First-principles data

r2SCAN with spin–orbit coupling predicts that mobile holes (h⁺) in ordered Mg0.25Cd0.5Zn0.25Se (I-4) has a 300 K Seebeck coefficient when doped to 1e+18 carriers per cubic centimeter of 530 μV/K, a 300 K Seebeck coefficient when doped to 1e+19 carriers per cubic centimeter of 334 μV/K, a 300 K Seebeck coefficient when doped to 1e+20 carriers per cubic centimeter of 155 μV/K and a 300 K Seebeck coefficient when doped to 1e+21 carriers per cubic centimeter of 53 μV/K.
DFT-HSE06 gives Fr2Rb3IO6 (C2/m) a calculated electronic band gap of 3.1 eV.